BaZnTe2O7 [Ama2, #40], neutral Zn vacancy (V_{Zn}), Zn-rich by DFT (r2SCAN) → change of net moment 0.0 μB
CdSiAsP [I212121], neutral Si vacancy, Si-rich by DFT (r2SCAN) (remark: ends as As on Si's site beside a vacancy of As) → change of net moment 0.0 μB
Ce2N2Se [P-3m1, #164], neutral Ce vacancy (V_{Ce}), Ce-rich by DFT (r2SCAN) → change of net moment 0.0 μB
Hf6Rh7Al16 [Fm-3m, #225], neutral Hf vacancy (V_{Hf}), Hf-rich by DFT (r2SCAN) (remark: ends as another defect, in which one Rh atom has left its own site and ends 1.0 Å from the empty one) → change of net moment 0.0 μB
BaSi7N10 [Pc, #7], neutral Si vacancy (V_{Si}), site 2a at 0.42 0.03 0.34, Si-rich by DFT (r2SCAN) → change of net moment 0.0 μB
VSiF6 [R-3, #148], neutral F vacancy (Vac_{F}), F-rich by r²SCAN+U → change of net moment 1 μB
CeHf3O8 [P-1, #2], neutral Ce vacancy (V_{Ce}), Ce-rich by DFT (r2SCAN) → change of net moment 0.0 μB
SnSeS [P6_3mc, #186], neutral Sn vacancy (V_{Sn}), Sn-rich by r²SCAN+rVV10 (remark: ends as Se on Sn's site beside a vacancy of Se) → change of net moment 0.0 μB
Ba3Fe3NbSi2O14 [P321, #150], neutral O vacancy (V_{O}), site 6g at 0.1 0.22 0.22, O-rich by r²SCAN+U → change of net moment 0.0 μB
rhombohedral Al4C3, neutral C vacancy (V_{C}), site 6c at 0 0 0.22, C-rich by DFT (r2SCAN) → change of net moment 0.0 μB
Fe4O5 [Cmcm, #63], neutral O vacancy (V_{O}), site 8f at 0 0.08 0.15, O-rich by r²SCAN+U → change of net moment 0.0 μB
alpha-VO(TeO3) [P21/c], neutral V vacancy, V-rich by r²SCAN+U → change of net moment -5 μB
rhombohedral alite (Ca3SiO5), neutral Si vacancy (V_{Si}), site 3a at 0 0 0.44, Si-rich by DFT (r2SCAN) (remark: Another defect let the crystal relax to a form that is 6 meV per atom lower, so the crystal is unstable at 0 K, and these numbers are for the undistorted form) → change of net moment 0.0 μB
InCrO3 [Pnma], neutral Cr vacancy, Cr-rich by r²SCAN+U → change of net moment 4 μB